Computed values

Crystal & Symmetry & Theory & Plasma energy [eV] & rms Fermi velocity ⟨v_F²⟩^(1/2) [×10⁵ m/s] & ρλ [×10⁻¹⁶ Ω m²] & min. plasma freq. [eV] & Largest principal value of ω$_{p}$ [eV] & ρ × λ (best axis) [×10⁻¹⁶ Ω m²] \\
\hline
AgCu$_{2}$PdF$_{8}$ & C2/m, monoclinic & r2SCAN+U & 0.92 & 1.27 & 78.8 & 0.20 & 1.46 & 33.7 \\
Ti5C4O & C2/m & r²SCAN & 4.52 & 5.08 & 12.9 & 4.23 & 4.74 & 11.6 \\
MgHfZr$_{2}$C & P4/mmm, tetragonal & r²SCAN & 3.79 & 4.82 & 16.7 & 3.78 & 3.81 & 15.8 \\
Ag$_{5}$MnTe$_{6}$ & C2/m, monoclinic & r2SCAN+rVV10 & 4.41 & 6.12 & 16.8 & 4.06 & 4.85 & 14.3 \\
MgIrGe & P-62m & r²SCAN & 4.40 & 6.85 & 18.5 & 3.52 & 5.76 & 11.0 \\
Y2Ga3Sn & Pmm2 & r²SCAN & 4.23 & 7.00 & 19.8 & 3.67 & 4.50 & 17.7 \\
SrP$_{15}$ & P$\bar{1}$, triclinic & r2SCAN+rVV10 & 1.19 & 1.86 & 73.3 & 0.97 & 1.44 & 57.4 \\
FeAuZn$_{6}$ & P4/mmm, tetragonal & r²SCAN & 4.87 & 5.74 & 13.9 & 3.10 & 5.55 & 11.5 \\